Calculated properties

Si2B2O7 (space group C2/m)
functional: DFT-r2SCAN
unit cell volume (Z = 2): 169.8 Å³